Computed values

r2SCAN+U predicts that NiFeTeO6 (P42nm, tetragonal) (T/K = 600) has a lattice thermal conductivity of 6.0 W/(m K), an isotopically pure lattice thermal conductivity of 6.1 W/(m K), a lattice thermal conductivity in 100 nm grains of 4.8 W/(m K), a lattice thermal diffusivity of 1.7 mm²/s, an isochoric heat capacity of 3.62 MJ/(m³ K) and a heat capacity weighted anharmonic linewidth percent of frequency of 2.9.
r2SCAN+rVV10 predicts that Zn2SnSe4 (I-42m, tetragonal) (T/K = 600) has a lattice thermal conductivity (a) of 2.3 W/(m K), a lattice thermal conductivity (b) of 2.3 W/(m K) and a lattice thermal conductivity (c) of 3.3 W/(m K).
r2SCAN+U predicts that K2Mn3V2O8(CO3) (P63/m, hexagonal) (T/K = 600) has a lattice thermal conductivity of 1.4 W/(m K), an isotopically pure lattice thermal conductivity of 1.4 W/(m K), a lattice thermal conductivity in 100 nm grains of 1.3 W/(m K), a lattice thermal diffusivity of 0.52 mm²/s, an isochoric heat capacity of 2.72 MJ/(m³ K) and a heat capacity weighted anharmonic linewidth percent of frequency of 6.9.
r2SCAN meta-GGA predicts that MgBeS2 (I-42d, tetragonal) (T/K = 300) has a lattice thermal conductivity (a) of 26 W/(m K), a lattice thermal conductivity (b) of 26 W/(m K) and a lattice thermal conductivity (c) of 22 W/(m K).